First-principles data

GGA-PBEsol predicts that CaNiH3 (space group Pm-3m) has a magnetic moment of 0.00 μB per formula unit.
revPBE predicts that C14 Mn2Ta (remark: in its own antiferromagnetic order) has a total spin moment of 0.00 μB/formula unit.
GGA-PBEsol predicts that ZnFeZr2 (space group #65) has a net magnetic moment of 0.40 μB per formula unit.
HSEsol predicts that SnBe5Cd24Se30 (space group #5) has a net magnetic moment of 0.00 μB/formula unit.
r²SCAN gives Sc12FeIn3 (space group Cmmm) a total magnetic moment per formula unit of 4.69 μB.
r²SCAN predicts that CrAuSe2 (space group #160) (remark: other calculations of this phase find no net moment) has a total spin moment of 3.0 μB per formula unit.
GGA-PBEsol gives Co4Ga (space group I4/m) a net magnetic moment of 5.18 μB/formula unit.
GGA-PBEsol gives L12 Fe3Ge a magnetic moment of 6.24 μB/formula unit.